DFT results

orthorhombic Gd₂Pt (Pnma) by r²SCAN (remark: metallic, and in good metals electrons carry most of the heat) => B/G 3.44, longitudinal sound velocity v_L 2.98 km s⁻¹, speed of sound (transverse waves) 1.37 km s⁻¹, mean sound speed 1.54 km s⁻¹, Debye temperature 155 K, κ_min 0.36 W m-1 K-1
Pm-3m LaAlO3(110) on Fm-3m PbSe(110) by r2SCAN+rVV10 with HSE06 band edges => valence band offset E_v(film) − E_v(substrate) -2.56 eV
SrAg2TeSe4 (Imma) by r2SCAN+rVV10 => interband ε_2 at 3 eV 6.5, interband ε_2 at 5 eV 4.6
Sr2LaCu9 (R-3m) by r²SCAN => occupation n_5d per La atom 2.5, normalized first moment of the occupied La 5d projected density of states about E_F -2.61 eV, occupation n_4f per La atom 0.2, normalized first moment of the occupied La 4f projected density of states about E_F -2.37 eV, occupation n_3d per Cu atom 9.8, normalized first moment of the occupied Cu 3d projected density of states about E_F -3.05 eV